DFT results

r2SCAN with HSE06 band edges gives interstitial Mg in Mg3SeS2 [Immm] (remark: further charges may be stable) a zero phonon line (hole capture at charge +1) of 2.90 eV, a relaxation energy (hole capture at charge +1) of 0.79 eV, a mean phonon energy (hole capture at charge +1) of 35 meV, a lower bound on the Huang Rhys factor (hole capture at charge +1) of 22.4, a classical barrier to nonradiative capture (hole capture at charge +1) of 1.40 eV and an emission peak if radiative (hole capture at charge +1) of 2.11 eV.

r2SCAN+rVV10 with HSE06 band edges gives Zr_La in SrLaAgSe2S [Cmcm, #63] (remark: further charges may be stable) a zero phonon line (hole capture at charge 0) of 1.71 eV, a relaxation energy (hole capture at charge 0) of 0.38 eV, a mean phonon energy (hole capture at charge 0) of 19 meV, a lower bound on the Huang Rhys factor (hole capture at charge 0) of 19.6, a classical barrier to nonradiative capture (hole capture at charge 0) of 1.17 eV and an emission peak if radiative (hole capture at charge 0) of 1.33 eV.

r2SCAN with HSE06 band edges gives As_i in hafnium oxide [Pca21, #29] a zero phonon line (hole capture at charge -1) of 3.27 eV, a relaxation energy (hole capture at charge -1) of 1.35 eV, an emission peak if radiative (hole capture at charge -1) of 1.92 eV and an emission width at 300 K (hole capture at charge -1) of 0.68 eV.

r2SCAN with HSE06 band edges gives Sc vacancy in zircon-type ScVO4 [I41/amd] a zero phonon line (electron capture at charge +1) of 2.66 eV and a classical barrier to nonradiative capture (electron capture at charge +1) of 0.01 eV.

r2SCAN with HSE06 band edges predicts that S on F's site in KAsF6 [R-3m] (remark: further charges may be stable) has a zero phonon line (hole capture at charge -1) of 5.77 eV, a relaxation energy (hole capture at charge -1) of 1.32 eV, a mean phonon energy (hole capture at charge -1) of 53 meV, a lower bound on the Huang Rhys factor (hole capture at charge -1) of 25.1, a classical barrier to nonradiative capture (hole capture at charge -1) of 3.76 eV and an emission peak if radiative (hole capture at charge -1) of 4.45 eV.

r2SCAN with HSE06 band edges gives V_Ac in AcSF [P4/nmm, #129] (remark: further charges may be stable) a zero phonon line (electron capture at charge -2) of 1.49 eV, a relaxation energy (electron capture at charge -2) of 0.85 eV, a mean phonon energy (electron capture at charge -2) of 25 meV, a lower bound on the Huang Rhys factor (electron capture at charge -2) of 34.1, a classical barrier to nonradiative capture (electron capture at charge -2) of 0.12 eV and an emission peak if radiative (electron capture at charge -2) of 0.63 eV.

hybrid DFT (HSE06) predicts that Ti_Al in zinc-blende aluminum arsenide has a zero phonon line (electron capture at charge +1) of 1.38 eV, a relaxation energy (electron capture at charge +1) of 0.19 eV, a mean phonon energy (electron capture at charge +1) of 38 meV, a lower bound on the Huang Rhys factor (electron capture at charge +1) of 4.9, a classical barrier to nonradiative capture (electron capture at charge +1) of 1.91 eV and an emission peak if radiative (electron capture at charge +1) of 1.19 eV.

r2SCAN with HSE06 band edges gives F_O in K2ZrGe2O7 [C2/c, #15] (site (0.13, 0.06, 0.46), multiplicity 8, Wyckoff letter f) a zero phonon line (hole capture at charge -1) of 3.96 eV, a relaxation energy (hole capture at charge -1) of 1.50 eV, a mean phonon energy (hole capture at charge -1) of 57 meV, a classical barrier to nonradiative capture (hole capture at charge -1) of 1.01 eV, an emission peak if radiative (hole capture at charge -1) of 2.46 eV and an emission width at 300 K (hole capture at charge -1) of 0.77 eV.

r2SCAN+rVV10 with HSE06 band edges predicts that C_Bi in Sm3Au3Bi4 [I-43d, #220] has a zero phonon line (electron capture at charge 0) of 0.57 eV and a relaxation energy (electron capture at charge 0) of 0.43 eV.

r2SCAN with HSE06 band edges predicts that Cl on O's site in Bi6ZnO7(PO4)2 [C2] (site 4c at 0.07 0.91 0.71) (remark: further charges may be stable) has a zero phonon line (hole capture at charge 0) of 3.13 eV, a relaxation energy (hole capture at charge 0) of 1.38 eV, a mean phonon energy (hole capture at charge 0) of 36 meV, a classical barrier to nonradiative capture (hole capture at charge 0) of 0.55 eV, an emission peak if radiative (hole capture at charge 0) of 1.75 eV and an emission width at 300 K (hole capture at charge 0) of 0.68 eV.

r2SCAN with HSE06 band edges predicts that V_S in chalcopyrite silver aluminum sulfide has a zero phonon line (hole capture at charge -1) of 2.64 eV, a relaxation energy (hole capture at charge -1) of 0.41 eV, a mean phonon energy (hole capture at charge -1) of 30 meV, a lower bound on the Huang Rhys factor (hole capture at charge -1) of 13.4, a classical barrier to nonradiative capture (hole capture at charge -1) of 3.08 eV and an emission peak if radiative (hole capture at charge -1) of 2.24 eV.

r2SCAN with HSE06 band edges predicts that V_F in zirconium tetrafluoride [P21/c, #14] (4e (0.14, 0.66, 0.52)) has a zero phonon line (hole capture at charge 0) of 6.98 eV.

hybrid DFT (HSE06) gives Ta_i in 4H-silicon carbide a zero phonon line (hole capture at charge +1) of 1.67 eV, a relaxation energy (hole capture at charge +1) of 0.32 eV, a mean phonon energy (hole capture at charge +1) of 89 meV, a lower bound on the Huang Rhys factor (hole capture at charge +1) of 3.6, a classical barrier to nonradiative capture (hole capture at charge +1) of 1.45 eV and an emission peak if radiative (hole capture at charge +1) of 1.36 eV.

r2SCAN with HSE06 band edges gives Al_Sn in tin disulfide [Fd-3m, #227] a zero phonon line (electron capture at charge 0) of 1.36 eV, a relaxation energy (electron capture at charge 0) of 0.69 eV, a mean phonon energy (electron capture at charge 0) of 30 meV, a lower bound on the Huang Rhys factor (electron capture at charge 0) of 23.1, a classical barrier to nonradiative capture (electron capture at charge 0) of 0.16 eV and an emission peak if radiative (electron capture at charge 0) of 0.67 eV.

r2SCAN with HSE06 band edges predicts that Mg_In in In2MoO6 [P42/mnm, #136] (remark: further charges may be stable) has a zero phonon line (electron capture at charge 0) of 1.57 eV, a relaxation energy (electron capture at charge 0) of 1.14 eV, a mean phonon energy (electron capture at charge 0) of 44 meV, a lower bound on the Huang Rhys factor (electron capture at charge 0) of 25.9 and a classical barrier to nonradiative capture (electron capture at charge 0) of 0.04 eV.

r2SCAN+rVV10 with HSE06 band edges predicts that V_Cd in wurtzite cadmium sulfide has a zero phonon line (electron capture at charge -1) of 1.13 eV, a relaxation energy (electron capture at charge -1) of 0.47 eV, a mean phonon energy (electron capture at charge -1) of 17 meV, a lower bound on the Huang Rhys factor (electron capture at charge -1) of 27.0, a classical barrier to nonradiative capture (electron capture at charge -1) of 0.23 eV and an emission peak if radiative (electron capture at charge -1) of 0.66 eV.

r2SCAN+rVV10 with HSE06 band edges gives Ti_Al in pyrophyllite dehydroxylate (Al2Si4O11) a zero phonon line (hole capture at charge 0) of 3.22 eV, a relaxation energy (hole capture at charge 0) of 1.10 eV, a mean phonon energy (hole capture at charge 0) of 101 meV, a lower bound on the Huang Rhys factor (hole capture at charge 0) of 10.9, a classical barrier to nonradiative capture (hole capture at charge 0) of 1.02 eV and an emission peak if radiative (hole capture at charge 0) of 2.12 eV.

DD-RSH-CAM predicts that Ti_Zr in ordered Hf0.5Zr0.5O2 [Cmmm, #65] has a zero phonon line (hole capture at charge -1) of 3.80 eV, a relaxation energy (hole capture at charge -1) of 1.35 eV, a mean phonon energy (hole capture at charge -1) of 76 meV, a lower bound on the Huang Rhys factor (hole capture at charge -1) of 17.8 and an emission peak if radiative (hole capture at charge -1) of 2.45 eV.

r2SCAN with HSE06 band edges gives Co_Mg in Mg2OSe [Pmmn, #59] (Wyckoff site 2a, x = 0.25, y = 0.25, z = 0.17) a zero phonon line (hole capture at charge -1) of 2.13 eV, a relaxation energy (hole capture at charge -1) of 0.46 eV, a mean phonon energy (hole capture at charge -1) of 43 meV, a lower bound on the Huang Rhys factor (hole capture at charge -1) of 10.6, a classical barrier to nonradiative capture (hole capture at charge -1) of 1.53 eV and an emission peak if radiative (hole capture at charge -1) of 1.67 eV.

r2SCAN+rVV10 with HSE06 band edges gives F on S's site in Cs2Ni3S4 [P63/mmc] (site 4f at 1/3 2/3 0.65) a zero phonon line (electron capture at charge +1) of 1.56 eV, a relaxation energy (electron capture at charge +1) of 0.36 eV, a mean phonon energy (electron capture at charge +1) of 19 meV, a lower bound on the Huang Rhys factor (electron capture at charge +1) of 19.3, a classical barrier to nonradiative capture (electron capture at charge +1) of 0.99 eV and an emission peak if radiative (electron capture at charge +1) of 1.19 eV.

r2SCAN with HSE06 band edges gives V_S in Mg2CdS3 [Fdd2, #43] (16b site (0.01, 0.08, 0.88)) (remark: further charges may be stable) a zero phonon line (hole capture at charge +1) of 2.08 eV, a mean phonon energy (hole capture at charge +1) of 17 meV and a classical barrier to nonradiative capture (hole capture at charge +1) of 0.15 eV.

r2SCAN+rVV10 with HSE06 band edges predicts that Ca_Mo in 2H-molybdenum disulfide [P63/mmc, #194] (remark: further charges may be stable) has a zero phonon line (hole capture at charge -2) of 0.74 eV, a relaxation energy (hole capture at charge -2) of 0.03 eV, an emission peak if radiative (hole capture at charge -2) of 0.71 eV and an emission width at 300 K (hole capture at charge -2) of 0.09 eV.

DD-RSH-CAM gives P_Al in ordered Ga0.75Al0.25P [P-43m, #215] a zero phonon line (hole capture at charge +1) of 1.36 eV, a relaxation energy (hole capture at charge +1) of 0.30 eV, a mean phonon energy (hole capture at charge +1) of 38 meV, a lower bound on the Huang Rhys factor (hole capture at charge +1) of 7.9, a classical barrier to nonradiative capture (hole capture at charge +1) of 0.95 eV and an emission peak if radiative (hole capture at charge +1) of 1.06 eV.

r2SCAN with HSE06 band edges predicts that N_O in kieserite (MgSO4·H2O) (site (0.2, 0.48, 0.85), multiplicity 8, Wyckoff letter f) (remark: further charges may be stable) has a zero phonon line (electron capture at charge 0) of 5.09 eV, a relaxation energy (electron capture at charge 0) of 2.15 eV, a mean phonon energy (electron capture at charge 0) of 114 meV, a lower bound on the Huang Rhys factor (electron capture at charge 0) of 18.8, a classical barrier to nonradiative capture (electron capture at charge 0) of 1.01 eV and an emission peak if radiative (electron capture at charge 0) of 2.94 eV.

r2SCAN with HSE06 band edges predicts that V_Mg in BaMgO2 [P4/nmm, #129] has a zero phonon line (electron capture at charge -1) of 2.60 eV, a relaxation energy (electron capture at charge -1) of 0.88 eV, a mean phonon energy (electron capture at charge -1) of 55 meV, a lower bound on the Huang Rhys factor (electron capture at charge -1) of 16.2, a classical barrier to nonradiative capture (electron capture at charge -1) of 0.84 eV and an emission peak if radiative (electron capture at charge -1) of 1.72 eV.

DD-RSH-CAM predicts that In_Ta in B-tantalum pentoxide (remark: further charges may be stable) has a zero phonon line (electron capture at charge -1) of 3.47 eV, a relaxation energy (electron capture at charge -1) of 1.83 eV, a mean phonon energy (electron capture at charge -1) of 50 meV, a lower bound on the Huang Rhys factor (electron capture at charge -1) of 36.4, a classical barrier to nonradiative capture (electron capture at charge -1) of 0.36 eV and an emission peak if radiative (electron capture at charge -1) of 1.63 eV.

r2SCAN+rVV10 with HSE06 band edges gives V_Cl in Au(SeO3)Cl [P-1, #2] (Wyck. 2i, x/a = 0.27, y/b = 0.2, z/c = 0.43) (remark: further charges may be stable) a zero phonon line (electron capture at charge +1) of 1.85 eV, a relaxation energy (electron capture at charge +1) of 0.66 eV, a mean phonon energy (electron capture at charge +1) of 33 meV, a classical barrier to nonradiative capture (electron capture at charge +1) of 0.53 eV, an emission peak if radiative (electron capture at charge +1) of 1.19 eV and an emission width at 300 K (electron capture at charge +1) of 0.46 eV.

r2SCAN+rVV10 with HSE06 band edges gives Sb vacancy in K6Na3GaSb4 [P63/mmc] (site 2a at 0 0 0) (remark: further charges may be stable) a zero phonon line (hole capture at charge +1) of 0.69 eV, a relaxation energy (hole capture at charge +1) of 0.20 eV, a mean phonon energy (hole capture at charge +1) of 17 meV, a lower bound on the Huang Rhys factor (hole capture at charge +1) of 11.6, a classical barrier to nonradiative capture (hole capture at charge +1) of 0.32 eV and an emission peak if radiative (hole capture at charge +1) of 0.50 eV.

r2SCAN+rVV10 with HSE06 band edges predicts that V on Pt's site in PtO2 [P63mc] has a zero phonon line (hole capture at charge -1) of 1.98 eV, a relaxation energy (hole capture at charge -1) of 0.21 eV, a mean phonon energy (hole capture at charge -1) of 68 meV and an emission peak if radiative (hole capture at charge -1) of 1.77 eV.

r2SCAN with HSE06 band edges gives Sc_Hf in Ag3HfF7 [Cm, #8] (remark: further charges may be stable; Its formation energy is below zero at every Fermi level, so either the crystal takes up this defect in bulk, or a competing phase that would limit it isn't listed) a zero phonon line (electron capture at charge 0) of 1.45 eV, a relaxation energy (electron capture at charge 0) of 1.32 eV, a mean phonon energy (electron capture at charge 0) of 42 meV and a classical barrier to nonradiative capture (electron capture at charge 0) of 0.00 eV.

r2SCAN with HSE06 band edges gives interstitial O in CaSnO3 [Pnma] a zero phonon line (electron capture at charge +1) of 3.00 eV, a relaxation energy (electron capture at charge +1) of 0.94 eV, a mean phonon energy (electron capture at charge +1) of 65 meV, a lower bound on the Huang Rhys factor (electron capture at charge +1) of 14.6 and an emission peak if radiative (electron capture at charge +1) of 2.05 eV.

r2SCAN with HSE06 band edges gives Zn_N in Sr2ZnN2 [I4/mmm, #139] a zero phonon line (hole capture at charge 0) of 1.29 eV, a relaxation energy (hole capture at charge 0) of 0.36 eV, a mean phonon energy (hole capture at charge 0) of 47 meV and an emission peak if radiative (hole capture at charge 0) of 0.94 eV.